Computed values

r2SCAN run on VCu₃S₂Te₂ in Cmm2 finished: unit-cell volume (Z = 2) = 359.5 Å³, volume per atom = 22.47 Å³
LDA run on Ca2SiO4 in C2/c finished: volume of the conventional unit cell (Z = 4) = 357.8 Å³
mBEEF run on barium tin telluride Ba₂SnTe₃ in P3̄m1 finished: unit-cell volume = 243.1 Å³, number of formula units Z = 1, volume per atom = 40.52 Å³
r2SCAN run on uranium tungsten boride UW₃B₆ in P6̄m2 finished: volume of the unit cell (10 atoms) = 103.3 Å³
PBE+D3(BJ) run on zirconium(IV) telluride in P3̄m1 finished: conventional cell volume (Z = 1) = 85.21 Å³
PBE+D3(BJ) run on tantalum tungsten molybdenum sulfide TaW₂MoS₈ in P6̄m2 finished: volume of the conventional unit cell (12 atoms) = 212.4 Å³
BKS (force field) run on SiO2 in I41/amd finished: cell volume = 98.38 Å³, number of formula units Z = 4
r2SCAN run on Mg3Cd2ZnSe6 in P3m1 finished: cell volume V (12 atoms) = 318.6 Å³
PBE+D3(BJ) run on barium germanide Ba₃Ge in P6₃/mcm finished: volume of the conventional unit cell = 426.1 Å³, number of atoms in the cell = 8
r2SCAN run on Sr-Mg-Ni compound SrMg₂Ni in Cmcm finished: volume of the conventional unit cell = 387.7 Å³, number of formula units Z = 4
r2SCAN+rVV10 run on SbTe₂F₆ in P1̄ finished: cell volume V = 340.9 Å³, number of formula units Z = 2, volume per atom = 18.94 Å³
r2SCAN+SOC run on hR24-tungsten triboride finished: volume of the unit cell (hexagonal axes) = 219.2 Å³, number of formula units Z = 6
r2SCAN+rVV10 run on hafnium zirconium sulfide HfZrS₄ in C2/m finished: unit cell volume = 277.8 Å³, number of formula units Z = 2
PET-MAD-S 1.6 (machine-learned potential) run on Zr₆CO₂ in P3̄1m finished: conventional cell volume = 146.1 Å³, number of formula units Z = 1, volume per atom = 16.24 Å³
EAM (force field) run on Fe5Co2Ni in R3m finished: unit cell volume (hexagonal axes) = 276.3 Å³, number of atoms in the cell = 24
r2SCAN run on Zn₂Cd₂S₃Se in P3m1 finished: unit cell volume = 184.4 Å³, number of formula units Z = 1, volume per atom = 23.05 Å³